DFT results

When a praseodymium dopant on a zinc site (PrZn) in ZnSnSbAs (Cc) is calculated with HSE06 (remark: 4f levels left out), the transition level above valence band (+1/0) is 0.51 eV and the transition level below conduction band (+1/0) is 0.00 eV.

When a titanium dopant on an aluminum site (TiAl) in CNAS (Ca₃Al₃NbSi₂O₁₄) is calculated with r²SCAN with HSE06 band edges, the transition level above valence band (+1/0) is 4.45 eV, the transition level below conduction band (+1/0) is 1.14 eV and the transition level above valence band (0/-1) is 4.87 eV.

We ran DD-RSH-CAM on Sr on Sc's site in SrSc2O4 (Pnma) (site 4c at 0.07 0.25 0.39) (remark: further charges may be stable) and found that its transition level above valence band (0/-1) is 1.68 eV and its transition level below conduction band (0/-1) is 4.85 eV.

When F on S's site in HgCd2S3 (Cc) (site 4a at 0.37 0.42 0.12) is calculated with HSE06, the transition level above valence band (+1/0) is 1.51 eV and the transition level below conduction band (+1/0) is 0.01 eV.